First-principles data

Formula  Space group  System  Functional  Remark  Result
AuGa5  C2/m  -  DFT-r2SCAN  -  L* value 91; CIE 1976 a* coordinate 0.00; b* -1; chroma (C*ab) 1
BaCa2  C2/m  -  DFT-r2SCAN  -  dNN(Ca–Ca) 3.90 Å; nearest-neighbour Ba–Ca distance 4.13 Å
SnK₂S₃  P1̄  -  DFT-r2SCAN  -  formation enthalpy -1.10 eV atom⁻¹
Ag₂MgSiTe₄  I4̄  -  DFT-PBEsol  -  elastic stiffness c13 40.37 GPa; elastic stiffness c33 57.55 GPa; elastic stiffness c44 18.74 GPa; Poisson's ratio (Voigt–Reuss–Hill average) 0.361; longitudinal sound speed in the polycrystalline material 3.488 km s⁻¹; shear sound speed (polycrystalline) 1.629 km s⁻¹
1T-ZrS₂  -  -  DFT-r2SCAN  -  1D RMS atomic displacement (S, 0 K) 5.0 pm; 1D RMS atomic displacement (S, 300 K) 9.5 pm; 1D RMS atomic displacement (Zr, 0 K) 4.2 pm; 1D RMS atomic displacement (Zr, 300 K) 10.2 pm
Lu₂O₃  Ia3̄  -  DFT-r2SCAN  -  second-order elastic constant C11 248 GPa; second-order elastic constant C12 121 GPa; second-order elastic constant C44 83.4 GPa
SrCeI4  C2/c  -  r2SCAN+U  -  K/μ 1.82; compressional wave velocity 2.74 km s⁻¹; transverse sound velocity 1.54 km s⁻¹; average sound speed v_avg 1.72 km s⁻¹; TD 149 K; glass limit of κ_lat 0.28 W/m·K
KCsO₂Cl  Cm  -  SevenNet-0 (machine-learned potential)  -  modulus of rigidity (Hill average) 8.21 GPa; Young's modulus (Voigt–Reuss–Hill average) 20.37 GPa; Poisson's ratio (Voigt–Reuss–Hill average) 0.240; longitudinal sound speed in the polycrystalline material 2.959 km s⁻¹; shear sound speed (polycrystalline) 1.731 km s⁻¹; elastic-constant Debye temperature TD 186.0 K
MnAg₂F₈  P3̄m1  -  r2SCAN+U  -  avg. Bader vol. (Ag) 17.1 Å³; avg. Bader vol. (Mn) 6.2 Å³; avg. Bader vol. (F) 13.4 Å³
Sn₂Rh₃Ba  P6/mmm  -  HISS  doubtful: differences from other cells or methods may come from unequal k-meshes, smearings or other settings  near-Fermi-level density of states (DOS, window half-width ≈ 0.2 eV) 0.299 states/eV per atom
NOF  P2₁2₁2₁  -  DSH  -  theoretical band gap 7.06 eV
V2WRu5  Pbam  -  DFT-r2SCAN  -  imaginary dielectric function ε2 (interband only) at 0.5 eV 59; imaginary dielectric function ε2 (interband only) at 0.75 eV 45; imaginary dielectric function ε2 (interband only) at 1 eV 47; imaginary dielectric function ε2 (interband only) at 1.25 eV 48; imaginary dielectric function ε2 (interband only) at 1.5 eV 49; imaginary dielectric function ε2 (interband only) at 2 eV 50
C₂₀H₁₅BrN₂OS  P1̄  -  r2SCAN+rVV10 shifted to the HSE06 gap  -  static refractive index n(0) 1.86; high-frequency dielectric constant ε∞ 3.44; 589 nm refractive index 1.92; long-wavelength birefringence 0.219; refractive-index anisotropy at 589 nm 0.249; V-number 16
HfAg2Zn3  P4/mmm  -  DFT-r2SCAN  -  theoretical band gap 0.00 eV
C₆H₁₂Br₂N₄NiO₂  P2₁/c  -  r2SCAN+rVV10  -  bandgap pressure coefficient αP 3.0 meV/GPa; theoretical band-gap deformation potential dE_g/d ln V -0.04 eV; theoretical dE_g^dir/d ln V 0.03 eV; d(log moment)/d(log volume) 0.00; incompressibility K 14.9 GPa
SrTe (100) [Fm3̄m] deposited on CdZnTe₂ (100) [P4̄m2] [zincblende (110)]  -  -  r2SCAN+rVV10  -  work of separation (WoS) 0.282 J/m²; shortest film–substrate distance 3.05 Å; interface dipole Δ -0.869 eV
Sr₈Li  I4/mmm  -  DFT-r2SCAN  -  calculated density 2.49 g/cm³; energy of cohesion 1.73 eV atom⁻¹
α-Ga₄GeO₈  -  point defect Cl_O, 4i site at (0.35, 0, 0.54)  r2SCAN with HSE06 band edges  further charges may be stable  unpaired-spin count for q = +1 0.00; unpaired-spin count for q = 0 1
HgScLa  P4/nmm  -  DFT-r2SCAN  -  theoretical band gap 0.00 eV
Au₄YCa₂Sr  R3̄m  -  DFT-r2SCAN  -  Sr 4d partial density of states at the Fermi level per eV per Sr atom 0.73; Ca 3d partial density of states at the Fermi level per eV per Ca atom 0.43; Y 4d partial density of states at the Fermi level per eV per Y atom 0.98; Au 5d partial density of states at the Fermi level per eV per Au atom 0.060
NbP  I4₁md  -  DFT-PBEsol  -  V/N 15.5 Å3/atom
ordered Mg₀.₅Zn₀.₅Ga₃  P4/mmm  neutral point defect v_Mg, 32-site supercell  HSEsol  -  near-Fermi-level density of states (DOS, window half-width ≈ 0.4 eV) 0.331 states/eV per atom
Al₂AgCuC₂O₂Cl₈  P1  uniaxial strain ∥ [010]: +1.5%, transverse dimensions constant  rVV10  -  lowest zone-center optical phonon frequency (negative if imaginary) 26.92 1/cm
ScLu₃O₆  R3̄  mobile electrons  HSE06+SOC  -  maximum S²σ/τ at 300 K 2.7 ×10¹⁰ W/(m K² s); maximum S²σ/τ at 600 K 7.5 ×10¹⁰ W/(m K² s); maximum S²σ/τ at 900 K 13 ×10¹⁰ W/(m K² s)
Ni₂CoGe₂  Pmma  -  DFT-r2SCAN  -  magnetic moment 0.00 μ_B/atom
GaRh₃  Pm3̄m  -  MACE-MPA-0 (machine-learned potential)  without LO-TO splitting  highest Γ-point phonon frequency 207 1/cm
SnNi₂Sc  P6₃/mmc  -  DFT-r2SCAN  -  unscreened intraband plasma energy 3.29 eV; smallest eigenvalue of the unscreened plasma frequency tensor 2.26 eV; energy of the lowest plasmon mode 13.95 eV; solar absorptance at zero transmittance 51 %; visible light transmittance of a 10 nm film 26 %; hyperbolic bandwidth 0.18 eV
Ga₃MnLa  Pm3̄m  -  SCAN  -  magnetic moment 0.00 μ_B/atom
Ga₂Zn₂Mg₃  Immm  -  DFT-r2SCAN  -  ωp 6.98 eV; Fermi velocity vF (rms) 11.1 ×10⁵ m/s; ρ·λ 12.0 ×10⁻¹⁶ Ω m²; lowest plasma frequency ωp 4.97 eV; maximum plasma energy ħω_p 8.94 eV; ρλ product along the best axis 8.54 ×10⁻¹⁶ Ω m²
Ho2O2Se  P-3m1  -  DFT-r2SCAN  -  bulk modulus K 125 GPa
cubic perovskite NiSrO₃  -  -  r2SCAN+U  -  Sr 4d partial density of states at the Fermi level per eV per Sr atom 0.033; Ni 3d partial density of states at the Fermi level per eV per Ni atom 0.14; O 2p partial density of states at the Fermi level per eV per O atom 0.73
Fm-3m ZrO2(111) on R-3m RbDyO2(0001)  -  -  r2SCAN+rVV10 with HSE06 band edges  4f levels left out  valence band offset ΔEv (positive if lower in RbDyO₂) -3.95 eV; conduction band offset ΔEc (positive if lower in RbDyO₂) -3.99 eV